FeOHBr (#12) by r²SCAN+U+rVV10 => electron mass (along b) 4.9 m_e, electron mass (at 7° from c) 6.6 m_e, electron mass (at 7° from the normal to the bc plane) 32 m_e
Cs₄GeSe₄ (#137) by r²SCAN+rVV10 => energy above hull 16 meV/atom, cohesive energy 3.21 eV/atom, density 4.25 g/cm³
CoCu₂Sr₂O₂S₂(101) surface (#139), terminated by a half layer of Sr, with O beneath, from the bulk band edges by r²SCAN => surface electron affinity 1.15 eV
In2Al3P4Sb (Cm), (010) surface, 6.1 Å film by HISS => surface ionization energy 6.04 eV
ST12 germanium, [110]–[001] shear strain: +3.38% by GGA-PBEsol => energy relative to the unstrained cell 3.591 meV/atom, shear stress 1.665 GPa
zircon-type yttrium orthoarsenate, Y_As center, in the growth environment that most promotes this defect by r²SCAN with HSE06 band edges => formation energy with Fermi level in mid gap 4.16 eV
Mn₂Fe₃SbP₆O₂₄ (#146) by r²SCAN+U => volume 12.5 Å³ per atom
CrNi5 (P4/mmm) by PBEsol+DMFT => largest lasting moment of a d shell in the paramagnet 0.455 μB, largest instantaneous moment of a d shell 2.118 μB, mass enhancement of the quasiparticles 1.959